Simulation summary

1. Bi(CO3)F (Amm2): rev-vdW-DF2 mass per unit volume 6.18 g/cm^3, formation energy with respect to competing phases 1 meV atom⁻¹
2. CsCoRe2O8 (C2/m): r²SCAN+U shifted to the HSE06 gap static index of refraction (electronic only) 2.49, electronic dielectric constant 6.18, 589 nm refractive index 2.32, double refraction at long wavelengths 0.706, Δn(589 nm) 0.565, direct absorption onset at α = 1 μm⁻¹ 0.75 eV
3. LaIrAl11 (C2/m): r2SCAN meta-GGA reflectivity at 450 nm 69 %, reflectivity at 550 nm 73 %, reflectivity at 633 nm 75 %, reflectivity at 650 nm 75 %
4. Cu2AuZn5 (Fmmm): r2SCAN meta-GGA L* value 88, CIELAB a* -1, b* 4, CIELAB chroma C* 4